| crystal | symmetry | theory | theoretical band gap [eV] |
|---|---|---|---|
| Zr3Hf2N4 | C2/m, #12 | r2SCAN meta-GGA | 0.00 |